Calculated properties

When trigonal Al2Rh3Mn [P-3m1, No. 164] is calculated with r²SCAN, the field gradient Vzz (Mn) is -0.22 ×10²¹ V/m², the field gradient's asymmetry (Mn) is 0.00, the quadrupole coupling size (Mn) is 1.72 MHz, the highest NQR line (Mn) is 0.516 MHz, the field gradient Vzz (Al) is 0.22 ×10²¹ V/m² and the field gradient's asymmetry (Al) is 0.00.
We ran r2SCAN+U on triclinic NiK6Si2O8 [P-1, No. 2] and found that its field gradient Vzz (Ni) is -22.6 ×10²¹ V/m², its field gradient's asymmetry (Ni) is 0.05, its quadrupole coupling size (Ni) is 88.4 MHz, its highest NQR line (Ni) is 44.2 MHz, its field gradient Vzz (Si) is 3.05 ×10²¹ V/m² and its field gradient's asymmetry (Si) is 0.30.
We ran r2SCAN+rVV10 on tetragonal URb4S5 [I4, No. 79] and found that its field gradient Vzz (Rb) is 3.68 ×10²¹ V/m², its field gradient's asymmetry (Rb) is 0.78, its quadrupole coupling size (Rb) is 11.9 MHz, its highest NQR line (Rb) is 6.52 MHz, its field gradient Vzz (U) is 58.3 ×10²¹ V/m² and its field gradient's asymmetry (U) is 0.00.
When monoclinic PoAt2Br6 [C2/c, No. 15] is calculated with r2SCAN+rVV10, the field gradient Vzz (Po) is 19.0 ×10²¹ V/m², the field gradient's asymmetry (Po) is 0.76, the field gradient Vzz (At) is 396 ×10²¹ V/m² and the field gradient's asymmetry (At) is 0.01.
When hexagonal CuCo4La [P-6m2, No. 187] is calculated with r²SCAN, the field gradient Vzz (La) is 3.53 ×10²¹ V/m², the field gradient's asymmetry (La) is 0.00, the quadrupole coupling size (La) is 17.6 MHz, the highest NQR line (La) is 3.76 MHz, the field gradient Vzz (Cu) is -5.31 ×10²¹ V/m² and the field gradient's asymmetry (Cu) is 0.00.
We ran r²SCAN on orthorhombic NbKB2O6 [Pmn2_1, No. 31] and found that its field gradient Vzz (K) is 1.31 ×10²¹ V/m², its field gradient's asymmetry (K) is 0.05, its quadrupole coupling size (K) is 1.91 MHz, its highest NQR line (K) is 0.953 MHz, its field gradient Vzz (Nb) is -1.69 ×10²¹ V/m² and its field gradient's asymmetry (Nb) is 0.81.
We ran r²SCAN on rhombohedral Rh3Cu3Se8 [R-3m, No. 166] and found that its field gradient Vzz (Rh) is -3.25 ×10²¹ V/m² and its field gradient's asymmetry (Rh) is 0.06.
We ran r2SCAN+rVV10 on C15H13N5O [P-1] and found that its field gradient Vzz (O) is -15.3 ×10²¹ V/m², its field gradient's asymmetry (O) is 0.07, its quadrupole coupling size (O) is 9.48 MHz and its highest NQR line (O) is 2.84 MHz.
We ran r²SCAN on Sc3Pd2Al [P4/mmm] and found that its field gradient Vzz (Pd) is -0.85 ×10²¹ V/m², its field gradient's asymmetry (Pd) is 0.00, its quadrupole coupling size (Pd) is 13.5 MHz, its highest NQR line (Pd) is 4.06 MHz, its field gradient Vzz (Al) is -0.73 ×10²¹ V/m² and its field gradient's asymmetry (Al) is 0.00.
We ran r²SCAN on orthorhombic NiMo [Cmcm, No. 63] and found that its field gradient Vzz (Mo) is 4.87 ×10²¹ V/m², its field gradient's asymmetry (Mo) is 0.21, its quadrupole coupling size (Mo) is 2.59 MHz, its highest NQR line (Mo) is 0.771 MHz, its field gradient Vzz (Ni) is -0.63 ×10²¹ V/m² and its field gradient's asymmetry (Ni) is 0.44.
We ran r2SCAN+U on monoclinic PuIn2Cs3Br9 [C2/m, No. 12] and found that its field gradient Vzz (In) is 0.91 ×10²¹ V/m², its field gradient's asymmetry (In) is 0.22, its quadrupole coupling size (In) is 17.0 MHz and its highest NQR line (In) is 2.82 MHz.
When tetragonal CoSb2O4 [P4_2/m, No. 84] is calculated with r2SCAN+U, the field gradient Vzz (Co) is 9.81 ×10²¹ V/m², the field gradient's asymmetry (Co) is 0.27, the quadrupole coupling size (Co) is 99.7 MHz and the highest NQR line (Co) is 21.2 MHz.